First-principles data

r²SCAN+rVV10 predicts that In2Sb2O5Cl2 (space group #2) has a ⟨V_Bader⟩(In) of 12.5 Å³, a ⟨V_Bader⟩(Sb) of 22.5 Å³, a ⟨V_Bader⟩(O) of 14.7 Å³ and a ⟨V_Bader⟩(Cl) of 29.8 Å³.
DFT-r2SCAN predicts that LuOsO4 (space group #2) has a ⟨V_Bader⟩(Lu) of 11.8 Å³, a ⟨V_Bader⟩(Os) of 10.8 Å³ and a ⟨V_Bader⟩(O) of 12.1 Å³.
DFT-r2SCAN predicts that Sc2Ni3Si4 (space group #64) has a ⟨V_Bader⟩(Sc) of 10.4 Å³, a ⟨V_Bader⟩(Ni) of 13.5 Å³ and a ⟨V_Bader⟩(Si) of 14.9 Å³.
r²SCAN+U gives SrLaCoRuO6 (space group #7) a ⟨V_Bader⟩(Sr) of 15.4 Å³, a ⟨V_Bader⟩(La) of 17.6 Å³, a ⟨V_Bader⟩(Co) of 8.6 Å³, a ⟨V_Bader⟩(Ru) of 9.6 Å³ and a ⟨V_Bader⟩(O) of 12.0 Å³.
r²SCAN+U predicts that Cr(PO4)F (space group #2) has a ⟨V_Bader⟩(Cr) of 6.7 Å³, a ⟨V_Bader⟩(P) of 2.7 Å³, a ⟨V_Bader⟩(O) of 14.7 Å³ and a ⟨V_Bader⟩(F) of 12.7 Å³.
r²SCAN+U gives Pu2Cl5 (space group C2/c) a ⟨V_Bader⟩(Pu) of 21.3 Å³ and a ⟨V_Bader⟩(Cl) of 28.0 Å³.
DFT-r2SCAN predicts that WPd6Cu (space group #123) has a ⟨V_Bader⟩(W) of 13.6 Å³, a ⟨V_Bader⟩(Pd) of 15.1 Å³ and a ⟨V_Bader⟩(Cu) of 11.8 Å³.
DFT-r2SCAN predicts that Fe3PdPt6 (space group #11) has a ⟨V_Bader⟩(Fe) of 9.8 Å³, a ⟨V_Bader⟩(Pd) of 14.2 Å³ and a ⟨V_Bader⟩(Pt) of 16.9 Å³.
DFT-r2SCAN predicts that Ta2MoMn (space group #51) has a ⟨V_Bader⟩(Ta) of 15.1 Å³, a ⟨V_Bader⟩(Mo) of 17.3 Å³ and a ⟨V_Bader⟩(Mn) of 14.2 Å³.
r²SCAN+U gives BaPuO3 (barium plutonate) (space group #221) a ⟨V_Bader⟩(Ba) of 25.2 Å³, a ⟨V_Bader⟩(Pu) of 15.5 Å³ and a ⟨V_Bader⟩(O) of 15.1 Å³.
r²SCAN+rVV10 gives Rb2TlBi (space group P21/m) a ⟨V_Bader⟩(Rb) of 34.2 Å³, a ⟨V_Bader⟩(Tl) of 49.0 Å³ and a ⟨V_Bader⟩(Bi) of 61.7 Å³.
DFT-r2SCAN predicts that ScZr3P4 (space group P2/c) has a ⟨V_Bader⟩(Sc) of 10.4 Å³, a ⟨V_Bader⟩(Zr) of 13.6 Å³ and a ⟨V_Bader⟩(P) of 24.3 Å³.